Simulation summary

1. BaZnSbF in P4/nmm: r2SCAN+rVV10 density 6.02 g/cm³, energy above competing phases -27 meV/atom, cohesive energy 3.93 eV/atom, states at Fermi level 0.07 per eV per atom
2. hexagonal Zn3Li4Na3Cl13 in P6_3: GGA-PBEsol density 2.32 g/cm³
3. cubic In7YP8 in F-43m: r²SCAN density 4.47 g/cm³, cohesive energy 3.46 eV/atom
4. NOClF4 in I4cm: r2SCAN+D4 density 2.40 g/cm³, energy above competing phases -36 meV/atom
5. Na2GeSe2 in P21/m: r²SCAN density 3.35 g/cm³, energy above competing phases 48 meV/atom, cohesive energy 3.13 eV/atom
6. orthorhombic SrLiP in Pnma: r²SCAN density 3.21 g/cm³, energy above competing phases 6 meV/atom, cohesive energy 3.40 eV/atom
7. Li5Ba in P6/mmm: r²SCAN density 1.59 g/cm³, cohesive energy 1.64 eV/atom
8. tetragonal Cr2CsF6 in I4_1/amd: r2SCAN+U density 4.04 g/cm³, energy above competing phases 10 meV/atom, states at Fermi level 0.15 per eV per atom